Simulation summary

LDA gives Ca6Zn2As2Se5 [R-3m, no. 166] (compare: mixture) a volume in LDA of 22.68 Å³ per atom and a formation energy in LDA of -1.636 eV per atom.